Computed values

According to PET-OMat-S (machine-learned potential), Zr3IrRhNiAl3 (P-6) has a Voigt–Reuss–Hill shear modulus of 50.88 GPa, an isotropic Young's modulus in the Voigt–Reuss–Hill (VRH) scheme of 136.5 GPa, an elastic modulus C11 of 208.2 GPa, an elastic modulus C12 of 90.41 GPa, an elastic modulus C13 of 132.9 GPa and an elastic modulus C33 of 161.9 GPa. At the r2SCAN+rVV10 level, the (010) surface of BeF2 (P-1) shows a valence band maximum below the vacuum level of 8.68 eV. At the r2SCAN+SOC level, holes in Sr2(NO3)(OH)3 (P-62m) (remark: The holes are so heavy that they may hop rather than move in bands, which the calculation assumes) shows a Seebeck coefficient at 300 K and a carrier concentration of 1e+18 cm⁻³ of 785 uV/K, a Seebeck coefficient at 300 K and a carrier concentration of 1e+19 cm⁻³ of 586 uV/K, a Seebeck coefficient at 300 K and a carrier concentration of 1e+20 cm⁻³ of 388 uV/K and a Seebeck coefficient at 300 K and a carrier concentration of 1e+21 cm⁻³ of 192 uV/K. At the r2SCAN level, Ba2Ag5In5 (Amm2) shows a 5p orbital population per In atom (occupied states) of 2.6 and a band center ε_5p − EF of occupied In states of -2.80 eV. At the r2SCAN level, KAlP4O12 (C2/m) (temp. 300 K) shows a κL ∥ b (within one 100 nm grain) of 1.1 W m⁻¹ K⁻¹. At the LDA level, Pb5SnS5Te (P3m1) (-1.5% biaxial strain in the (0001) plane, other dimensions held) shows a calculated band-gap energy of 0.00 eV. According to WC, ZrNb3AlN5 (Imm2) (on the lattice of ZrNb3CrN5) has a density of states N(E) averaged over approximately EF ± 0.2 eV of 0.449 states/eV per atom. At the r2SCAN level, YRuP (Pnma) shows a reflection dip wavelength λ_dip of 600 nm and a dip reflectance of 41 %. According to r2SCAN, K2Cu3Zn(PO4)3F (P21/m) has a formation energy from the elements of -2.02 eV/atom. According to r2SCAN+SOC, RbAg3Cd4F12 (Im-3) has a VB split-off energy of 0.002 eV, a spin splitting ΔEVB of 0.00 meV, a linear spin-splitting coefficient for holes of 0.00 eV Å, a CB spin splitting of 0.00 meV and a spin-splitting strength α in the conduction band of 0.00 eV Å. At the r2SCAN level, LiTiTa2N4 (P-3m1) shows an atomic volume of 10.2 Å³ per atom. At the HSE06 level, MgNiO2 (P4/mmm) (temperature: 300) shows a relative contribution of four-phonon processes to the scattering of heat-carrying modes at 300 K, from the Boltzmann transport equation with HSE06 of 7.4 % and a thermal-conductivity-weighted median phonon mean free path at 300 K from HSE06 BTE calculations of 296.1 nm. At the r2SCAN+U level, AmVSiO5 (P-1) shows a calculated minimum direct band gap of 0.60 eV and a calculated energy gap including spin-orbit interaction of 0.50 eV. At the PET-OMat-S (machine-learned potential) level, La2GaSi2Ge (P-6m2) shows a Voigt–Reuss–Hill shear modulus of 32.16 GPa, an isotropic Young's modulus in the Voigt–Reuss–Hill (VRH) scheme of 82.64 GPa, an elastic modulus C11 of 96.51 GPa, an elastic modulus C12 of 56.54 GPa, an elastic modulus C13 of 42.57 GPa and an elastic modulus C33 of 99.91 GPa. According to r2SCAN+rVV10, cubic TbAs(100) on cubic TaN(100) has a separation work of 1.34 J/m2, a minimum atom–atom distance between film and substrate of 2.41 Å and a contact potential difference V_CPD of 0.875 eV. At the r2SCAN level, K2CdSi (Cmcm) shows an a-axis hole effective mass of 0.67 m_0, a hole effective mass along the c axis of 0.80 m_0 and a mh* along b of 2.5 m_0.